glassy 59.9SnO2·27.1ZnO·13Ga2O3 by r2SCAN with HSE06's shift (remark: a learned potential made the glass) -> index of refraction at 633 nm 2.030
glassy Si24C31N28H17 (2.138 g/cc) by r2SCAN with HSE06's shift (remark: a learned potential made the glass; this method failed a lab check: refractive index) -> index of refraction at 633 nm 2.130
glassy 42.9ZnO·19In2O3·38.1SnO2 by r2SCAN with HSE06's shift (remark: a learned potential made the glass) -> index of refraction at 633 nm 2.130
glassy 47.9SnO2·19.8Ga2O3·32.3ZnO by r2SCAN with HSE06's shift (remark: a learned potential made the glass) -> index of refraction at 633 nm 2.001
glassy 62.6ZnO·22.7In2O3·14.7GeO2 by r2SCAN with HSE06's shift (remark: a learned potential made the glass) -> index of refraction at 633 nm 2.059
glassy B69N31 (2.935 g/cc) by r2SCAN with HSE06's shift (remark: a learned potential made the glass; this method failed a lab check: refractive index) -> index of refraction at 633 nm 2.971
amorphous Si40N30C19H11 at 2.540 g/cm³ by r2SCAN with HSE06's shift (remark: a learned potential made the glass; this method failed a lab check: refractive index) -> index of refraction at 633 nm 2.305
glassy Si43N21H36 (2.066 g/cc) by r2SCAN with HSE06's shift (remark: a learned potential made the glass; this method failed a lab check: refractive index) -> index of refraction at 633 nm 2.401
glassy Si43N31H26 (2.597 g/cc) by r2SCAN with HSE06's shift (remark: a learned potential made the glass; this method failed a lab check: refractive index) -> index of refraction at 633 nm 2.687
amorphous Ga43Sn40Zn17 oxide by r2SCAN with HSE06's shift (remark: a learned potential made the glass) -> index of refraction at 633 nm 2.000